First-principles data

Crystal, Symmetry, Method, Energy above the lowest-energy combination of other phases [meV per atom]
ZnWN₂, No. 194, HSE, 18
lithium magnesium borate, No. 176, r²SCAN, 9